First-principles data

formula & space group & case & theory & remark & result \\
\hline
Sc2SbP & P63/mmc & - & HSE & - & bulk modulus B_0 86 GPa \\
Ba3Sn2Sb4 & No. 15 & - & r2SCAN+rVV10 & - & density-of-states mass of conduction electrons 0.96 m_0; conduction band effective density of states N_c at 300 K 2.3e+19 per cm³; splitting between the lowest and second-lowest conduction bands 0.22 eV; hole effective mass 0.35 m_0; hole density-of-states effective mass 0.47 m_0; N_V (300 K) 8.2e+18 per cm³ \\
Na2CaGeCl6 & No. 146 & (0001) in-plane biaxial strain of -2.25% & DD-PBE0 & - & theoretical minimum direct band gap 6.314 eV \\
NdGa2(10-12) on GaSb(100) & - & - & r2SCAN+rVV10 with HSE06 band edges & this method failed a lab check: a barrier's change between two metals on one substrate; 4f levels left out & n-type barrier height 0.241 eV; p-type barrier height 0.373 eV \\
TiTaAl2 & No. 123 & Ga_Al center, 1-in-16 replacement & r2SCAN+SOC & - & D(E) averaged from about 0.4 eV below to about 0.4 eV above E_F 0.554 states/eV per atom \\
Ag2VO(P2O7) & No. 14 & - & r2SCAN+U & - & pressure coefficient of the band gap dE_g/dP 0.3 meV/GPa; theoretical volume deformation potential of the band gap a_V -0.02 eV; theoretical dE_g^dir/d ln V 0.57 eV; volume scaling exponent of the magnetic moment -0.09; bulk modulus B 68.6 GPa \\
Zr4AuGa3 & No. 25 & - & r²SCAN & - & width of the hyperbolic frequency range 0.00 eV; interband ε_2 averaged over 800–2500 nm 32 \\
Ti2C(110) on a TiS3(001) substrate & - & - & r2SCAN+rVV10 & - & smallest cross-interface atomic separation 2.29 angstrom; interface dipole barrier -1.13 eV \\